* NbW3Se7Te [P3m1]: rVV10 unit-cell volume (Z = 1) 268.0 Å³, volume per atom 22.34 Å³
* Zn5Cu4 [I4/mmm]: DFT (PBEsol) unit-cell volume 224.4 Å³, number of atoms in the cell 18, volume per atom 12.46 Å³
* Si: DFT-LDA unit-cell volume 156.6 Å³, number of atoms in the cell 8
* wurtzite AlP: DFT (PBEsol) unit-cell volume 81.72 Å³, number of formula units Z 2
* GeSe [Cmcm]: r2SCAN+rVV10 unit-cell volume 209.9 Å³, number of atoms in the cell 8
* IrTe2 [P-3m1]: SevenNet-0 (machine-learned potential) unit-cell volume (3 atoms) 75.25 Å³
* BaB2HfO6 [R-3]: r2SCAN meta-GGA unit-cell volume (hexagonal axes) 390.5 Å³, number of formula units Z 3
* Sr2RhO3 [Immm]: r2SCAN+rVV10 unit-cell volume (Z = 2) 177.8 Å³
* CsNaIBr [P4/nmm]: HSE06 hybrid DFT unit-cell volume 347.4 Å³, number of formula units Z 2
* W2SiC [Imm2]: PET-MAD-S 1.6 (machine-learned potential) unit-cell volume 102.1 Å³, number of formula units Z 2
* SrBaCdPbTe4 [P-1]: DFT (PBEsol) unit-cell volume 557.9 Å³, number of atoms in the cell 16
* ilmenite-type ZnSiO3 [R-3]: SCAN+rVV10 unit-cell volume (hexagonal axes) 267.0 Å³, number of atoms in the cell 30